Calculated properties

formula  symmetry  functional  computed band gap in the presence of spin-orbit coupling [eV]
triclinic Ti3Ca4Sr4Ge5O24  #1  HSE06  4.38